formula, symmetry, theory, remark, result
CuVMo2N4, "P-6m2, No. 187", r²SCAN, -, net moment 0.00 μB per formula unit
ScTiNiB6, "Pmma, No. 51", r²SCAN, -, total spin moment 0.00 μB/formula unit
LiBaAs, "P-6m2, No. 187", r²SCAN+rVV10, -, total spin moment 0.00 μB/formula unit
BiMnSnO5, "Pbam, No. 55", r²SCAN+U, -, magnetic moment 0.00 μB per formula unit
Li2CdPO3N, Pmn21, HSE06, -, magnetic moment per formula unit 0.00 μB
SrHf3N4, "R-3m, No. 166", r²SCAN, -, net moment 0.00 μB per formula unit
Fe2CoB2, "Cmmm, No. 65", r²SCAN, -, total magnetic moment 6.58 μB/formula unit
CaZn(SCN)4, "P1, No. 1", r²SCAN, -, net magnetic moment 0.00 μB per formula unit
GdReB2, Pnma, r²SCAN, -, total spin moment per formula unit 6.98 μB
BiCrHfO6, "P42nm, No. 102", r²SCAN+U, -, magnetic moment per formula unit 0.00 μB
La3Mg4Tb, "P4/mmm, No. 123", HSEsol, another spin order may be lower, net moment 6.71 μB per formula unit
MnIr4, I4/m, GGA-PBEsol, -, magnetic moment per formula unit 0.00 μB